Calculated properties

formula  symmetry  case  functional  remark  result
ordered MgSe$_{0.75}$S$_{0.25}$  Pmn2$_1$, #31  point defect V$_{Se}$, 2a site at x = 0, y = 0.16, z = 0.62, growth conditions giving the lowest defect formation energy  r2SCAN+rVV10 with HSE06 band edges  further charges may be stable  defect formation energy at mid-gap 1.16 eV
I$_3$La$_4$Te$_2$  P$\bar{3}$m1, #164  (0001)-oriented surface  r2SCAN+rVV10  -  workfunction 3.74 eV
NbSe$_8$TiW$_2$  P$\bar{6}$m2, #187  point defect Mo$_{W}$, sublattice concentration 1/8  OFR2  doubtful: it includes the strain energy of another functional's geometry  ΔE$_{sub}$ -0.42 eV
NSbSr$_3$  P6$_3$/mmc, #194  holes in the valence band  r2SCAN + SOC  -  S at carrier concentration 1e+18 cm⁻³ and T = 300 K 339 μV/K; S at carrier concentration 1e+19 cm⁻³ and T = 300 K 160 μV/K; S at carrier concentration 1e+20 cm⁻³ and T = 300 K 55 μV/K; S at carrier concentration 1e+21 cm⁻³ and T = 300 K 33 μV/K
I$_7$Li  P$\bar{1}$, #2  -  r2SCAN+rVV10  -  minimum lithium–iodine bond distance d$_{min}$ 2.71 Å; shortest I–I bond length 2.80 Å
CuMo$_2$Ti$_3$  P4/mmm, #123  -  PET-OMat-S (machine-learned potential)  without LO-TO splitting  highest optical phonon frequency at Γ 282 cm-1
PtSc$_4$Si$_4$  C2/m, #12  (001)-oriented surface  DFT-r2SCAN  -  surface energy per unit area 1.48 J/m^2
AgAuF$_8$Pd$_2$  P$\bar{1}$, #2  -  r2SCAN+rVV10  -  minimum palladium–fluorine bond distance d$_{min}$ 1.96 Å; minimum gold–fluorine bond distance d$_{min}$ 2.12 Å; minimum silver–fluorine bond distance d$_{min}$ 2.15 Å